## Si1 Ta1 Ti1 (I4/mmm), constrained to the ZrTiSi lattice
PBEsol results
remark: doubtful
direction-averaged Drude plasma frequency: 3.809 eV
Drude plasma energy ħω_p along the c axis: 2.737 eV